Simulation summary

Formula, Symmetry, Functional, Reaction energy for sulfidation by H2S [eV per H₂S]
CaLaMgTaO6, "P21, No. 4", r²SCAN, -0.14